Calculated properties

Crystal, Space group, System, Functional, Remark, Surface energy [J/m²]
PdHf4Zr3O16, No. 1, (111) face, r²SCAN, may be polar, 1.29
CuZnS2, No. 156, (0001) face, r²SCAN, -, 0.55
Rh2Au3Zn4, No. 164, "(10-10) face, film 7.4 angstroms in thickness", r²SCAN, -, 1.51
ZrTi3C2S2, No. 156, "(11-20) face, film 8.1 angstroms in thickness", MS-B86bl, doubtful: it includes the strain energy of another functional's geometry, 2.18